Simulation summary

formula; space group; system; functional; remark; result
delafossite InAgO₂; No. 166; vanadium incorporated on the silver sublattice, 1 out of 13; r2SCAN; doubtful: the moment doesn't fit the electron count, so bands are partly filled on this k-mesh; "total spin moment per cell 2.631 μB; largest on-site spin moment 1.805 μB"
InSb; No. 156; manganese incorporated on the indium sublattice (Mn_{In}), 1 out of 18; r2SCAN; doubtful: the moment doesn't fit the electron count, so bands are partly filled on this k-mesh; "total spin moment per cell 4.5 μB; largest on-site spin moment 4.367 μB"
Sc5GaN6; Pmmm; neutral Sc vacancy (site 1 of 3), 48-atom cell; r2SCAN; doubtful: the moment doesn't fit the electron count, so bands are partly filled on this k-mesh; "total spin moment per cell 0.561 μB; largest on-site spin moment 0.148 μB"
AlZnNO; No. 26; arsenic incorporated on the oxygen sublattice (As_{O}), 1 out of 8; BEEF-vdW; -; "total spin moment per cell 0.999 μB; largest on-site spin moment 0.280 μB"
TaTe2H; R3m; Bi substituting for Te (site 2 of 2), 1 in 32; rVV10; doubtful: the moment doesn't fit the electron count, so bands are partly filled on this k-mesh; "total spin moment per cell 0.507 μB; largest on-site spin moment 0.091 μB"
CuNi2GeO6; R3; neutral O vacancy (site 2 of 2), 40-atom cell; HSE06; -; "total spin moment per cell 14 μB; largest on-site spin moment 1.646 μB"
Mg4Zn4S5Se3; P3m1; Cu substituting for Zn (site 4 of 4), 1 in 12; PBEsol; doubtful: the moment doesn't fit the electron count, so bands are partly filled on this k-mesh; "total spin moment per cell 0.556 μB; largest on-site spin moment 0.169 μB"
Hg₆CdTe₇; No. 160; neutral mercury self-interstitial (Hgᵢ), cell size N_atoms = 42; LDA; doubtful; total spin moment per cell 0.000 μB
Ca₄Sb₂S; No. 122; neutral calcium vacancy (V_{Ca}), cell size N_atoms = 28; AM05; doubtful; "total spin moment per cell 0.143 μB; largest on-site spin moment 0.052 μB"
LN-type TiZnO₃; -; manganese incorporated on the zinc sublattice (Mn_{Zn}), 12.5% Mn substitution; PBEsol+U; -; "total spin moment per cell 5 μB; largest on-site spin moment 4.499 μB"
MoOCl3; P21/c; neutral Cl vacancy (site 2 of 3), 40-atom cell; LDA; -; "total spin moment per cell 7 μB; largest on-site spin moment 0.785 μB"
Ta₂CuO₆; No. 44; gold incorporated on the copper sublattice (Au_{Cu}), 1 out of 4; PBE0; -; "total spin moment per cell 2 μB; largest on-site spin moment 0.756 μB"
VAg₂KO₄; No. 121; neutral vanadium-on-silver antisite defect, cell size N_atoms = 32; r2SCAN; -; total spin moment per cell 3.926 μB
GeNO₂; No. 6; neutral nitrogen vacancy (V_{N}) (site 1 of 2), cell size N_atoms = 32; r2SCAN+D3(BJ); -; total spin moment per cell 3 μB